Calculated properties

| compound | space group | functional | cell volume [Å³] | number of atoms in the cell |
|---|---|---|---|---|
| WHfCN | P3m1, trigonal | rSCAN | 44.54 | 4 |